At the r2SCAN meta-GGA level, LaRhPdSn [P6̄m2] shows a conventional cell volume of 173.4 Å³ and a number of atoms in the cell of 8.
According to r2SCAN meta-GGA, DyCoSi₃ [I4mm] has a conventional cell volume of 153.9 Å³ and a number of atoms in the cell of 10.